Calculations on monoclinic Hf2ZrTiPt4S16 in C2/m with PET-OMat-S+D3(BJ) (machine-learned potential) yield a volume of the conventional unit cell of 937.9 Å³ and a number of atoms in the cell of 48.

Calculations on monoclinic NaLiCd2I6 in Cm with PET-MAD-S 1.6 (machine-learned potential) yield a unit cell volume of 757.2 Å³ and a number of formula units Z of 2.

With optB88-vdW, we obtain for rhombohedral WS2 a volume of the conventional unit cell (hexagonal axes) of 164.6 Å³ and a number of formula units Z of 3.

With hybrid DFT (HSE06), we obtain for InSCl in Pbca a volume of the conventional unit cell of 750.7 Å³ and a number of formula units Z of 8.

With DFT (PBEsol), we obtain for Cu2ZnCl4 in I-42m a volume of the conventional unit cell of 293.8 Å³ and a number of formula units Z of 2.

Calculations on orthorhombic CoSn4 in Ccce with DFT (PBEsol) yield a cell volume V (20 atoms) of 432.6 Å³.

With DFT (PBEsol), we obtain for tetragonal Sc3Ru2Ni in P4/mmm a unit cell volume of 93.99 Å³ and a number of formula units Z of 1.

With PET-MAD-S 1.6 (machine-learned potential), we obtain for trigonal WMoAl10 in P312 a volume of the conventional unit cell of 180.8 Å³ and a number of formula units Z of 1.

With DFT (PBEsol), we obtain for TiCo8 in I4/mmm a unit-cell volume (Z = 2) of 193.3 Å³.

Calculations on half-Heusler ZrRhBi with DFT (r2SCAN) yield a volume of the conventional unit cell of 262.9 Å³ and a number of atoms in the cell of 12.

Calculations on orthorhombic Y6Co2Pt in Immm with DFT (r2SCAN) yield a unit cell volume (Z = 4) of 864.7 Å³ and a volume per atom of 24.02 Å³.

Calculations on tetragonal Al4Si3O12 in I-42d with hybrid DFT (HSE06) yield a unit-cell volume (76 atoms) of 709.1 Å³.

Calculations on double perovskite Sr2NiTeO6 in C2/m with hybrid DFT (HSE06) yield a unit-cell volume (20 atoms) of 247.4 Å³ and a volume per atom of 12.37 Å³.

With DFT (PBEsol), we obtain for monoclinic Pb2SeSO6 in Pm a conventional cell volume (Z = 1) of 150.2 Å³.

With AM05, we obtain for trigonal YAgSeS in P3m1 a unit-cell volume (12 atoms) of 286.1 Å³.

With BEEF-vdW, we obtain for Cr3Si-type Nb3Rh a unit cell volume of 138.4 Å³ and a number of atoms in the cell of 8.